Calculated properties

Compound & Symmetry & Functional & Remark & Result \\
\hline
KNCO & R3m, rhombohedral & BLYP & - & unit cell volume (hexagonal axes) 253.7 Å³; number of atoms in the cell 12 \\
Ti2Ni4AlGa & P4/mmm & PET-OMat-S (machine-learned potential) & - & unit cell volume 103.2 Å³; number of formula units Z 1; volume per atom 12.90 Å³ \\
Sc2Pd4In3 & P-3m1 & r²SCAN & - & unit cell volume 162.8 Å³; number of atoms in the cell 9 \\
ZnAlInO$_4$ & Imma, orthorhombic & r²SCAN+D4 & - & unit cell volume 307.3 Å³; number of formula units Z 4 \\
MoSbBi & I4/mmm, tetragonal & HSE06+D3(BJ) & - & unit cell volume 275.1 Å³; number of formula units Z 4; volume per atom 22.93 Å³ \\
Co$_3$Fe$_3$Cu$_2$ & Cmmm, orthorhombic & HSE12s & doubtful: the cell isn't fully relaxed & unit cell volume (16 atoms) 205.9 Å³ \\
Y$_2$O$_2$Te & I4/mmm, tetragonal & r²SCAN & - & unit cell volume (Z = 2) 191.9 Å³ \\
RhPSe & P2$_1$3, cubic & r²SCAN+rVV10 & - & unit cell volume (Z = 4) 196.1 Å³ \\